First-principles data

Cu2ZnSiSeS3 (Cm), electrons | HSE06+SOC | Seebeck coefficient S at T = 300 K and doping concentration 1e+18 cm⁻³ -302 μV K⁻¹ | Seebeck coefficient S at T = 300 K and doping concentration 1e+19 cm⁻³ -128 μV K⁻¹ | Seebeck coefficient S at T = 300 K and doping concentration 1e+20 cm⁻³ -40 μV K⁻¹